Calculated properties

- Mg2Cu3Be intermetallic (P63/mmc): DFT-PBEsol volume of the unit cell (Z = 2) 158.0 Å³
- strontium iron ruthenium arsenide (SrFeRuAs2) (I-4m2): DFT-r2SCAN unit cell volume 197.4 Å³, number of formula units Z 2
- LiAu2 intermetallic (Fd-3m): OFR2 unit cell volume (24 atoms) 451.5 Å³, volume per atom 18.81 Å³
- HfVNb2N4 (P-6m2): PET-MAD-S 1.6 (machine-learned potential) volume of the conventional unit cell 82.89 Å³, number of formula units Z 1, volume per atom 10.36 Å³
- HfAs2O7 (R-3): DFT-r2SCAN cell volume (hexagonal axes) 509.1 Å³, number of atoms in the cell 30
- bcc Ba: vdW-DF3-opt2 cell volume 117.1 Å³, number of atoms in the cell 2, volume per atom 58.53 Å³
- Th2CuGa6 intermetallic (Fm-3m): DFT-r2SCAN unit-cell volume 706.0 Å³, number of atoms in the cell 36
- TaRu7 intermetallic (Fm-3m): SevenNet-0 (machine-learned potential) cell volume 461.5 Å³, number of atoms in the cell 32
- La2PAs (P4/mmm): r2SCAN-L conventional cell volume (4 atoms) 114.3 Å³
- CsBO2 (Pnma): r2SCAN+rVV10 cell volume (Z = 4) 285.4 Å³, volume per atom 17.84 Å³
- calcium palladium germanide (Ca2Pd3Ge4) (Cmce): DFT-r2SCAN unit-cell volume (36 atoms) 660.2 Å³
- sodium lithium dysprosium chloride (Na2LiDyCl6) (R3): r2SCAN+rVV10 conventional cell volume (hexagonal axes, Z = 3) 711.9 Å³